First-principles data

orthorhombic FeNa5O4 [No. 61] | r2SCAN+U | electron mass (along b): 0.50 m_e | electron mass (along a): 0.51 m_e | electron mass (along c): 0.51 m_e
cubic Ti4Cr3SrO12 [No. 204] | r2SCAN+U shifted to the HSE06 gap | refractive index at long wavelengths: 2.42 | electronic permittivity: 5.86 | refractive index at 589 nm: 2.72 | onset of direct absorption at 1 per μm: 2.05 eV | calculated onset above band gap: 0.39 eV | onset of direct absorption at 10 per μm: 2.59 eV
AgIn2F7 [R-3m] | SevenNet-0 (machine-learned potential) | elastic constant C44: 18.94 GPa | Poisson's ratio (Hill average): 0.400 | longitudinal speed of sound in a polycrystal: 4.189 km/s | transverse speed of sound in a polycrystal: 1.707 km/s | elastic Debye temperature: 238.7 K
Zr7Te [Fm-3m] | r2SCAN | states at the Fermi level per eV per atom of its element (Zr 4d): 0.94 | states at the Fermi level per eV per atom of its element (Te 5s): 0.023 | states at the Fermi level per eV per atom of its element (Te 5p): 0.053
tetragonal Fe2HoGe2 [No. 139] | r2SCAN | shear modulus: 57.5 GPa | Young's modulus: 148 GPa | Poisson ratio: 0.29 | density: 8.49 g/cm³ | hydrostatic bulk modulus: 116 GPa | universal anisotropy index: 0.37
tetragonal Al2TiSc [No. 123] | r2SCAN | states at the Fermi level per eV per atom of its element (Sc 3d): 0.63 | states at the Fermi level per eV per atom of its element (Ti 3d): 0.69 | states at the Fermi level per eV per atom of its element (Al 3p): 0.22
Zn2MnSbO6 [P1] | r2SCAN+U and HSE06 | highest polar longitudinal frequency: 754 cm-1
monoclinic AgNaRbP [No. 11] | r2SCAN+rVV10 | quadrupole coupling size (Na): 3.63 MHz | highest NQR line (Na): 1.83 MHz | field gradient Vzz (Ag): -21.7 ×10²¹ V/m² | field gradient's asymmetry (Ag): 0.28 | field gradient Vzz (P): -2.63 ×10²¹ V/m² | field gradient's asymmetry (P): 0.61
orthorhombic CrZrSi4C6 [No. 25], -2% uniaxial strain along [001] | r2SCAN | longest distance from Cr to its first shell of neighbours: 1.959 Å | mean transverse strain: 0.636 %
orthorhombic tin(II) metaphosphate [No. 20] | r2SCAN | energy above hull: 30 meV/atom | cohesive energy: 5.11 eV/atom | density: 3.12 g/cm³ | formation energy with spin-orbit coupling: -2.102 eV/atom; vs lab value: SnP2O6 (amorphous): density = 3.38 g/cm³ (296 K)
NiPd3Se8 [C2/m] | r2SCAN+rVV10 | unscreened plasma energy of free electrons: 4.13 eV | least unscreened plasma energy over polarisations: 3.90 eV | plasmonic quality −ε1/ε2 at 633 nm: 0.33 | sunlight absorbed by an opaque piece: 33 % | daylight through a 10 nm film: 18 %
monoclinic C4H6N6S3 [No. 15] | r2SCAN+D3(BJ) (remark: doubtful) | mean electron mass: 4.79 m_e